PBEsol predicts that triclinic Os1 S4 W3 (P-1) has a unit cell volume of 250.3 Å³ and a number of formula units Z of 2. r²SCAN gives hexagonal As2 Ni1 Ti6 (P-62m) a unit cell volume of 139.9 Å³ and a number of atoms in the cell of 9.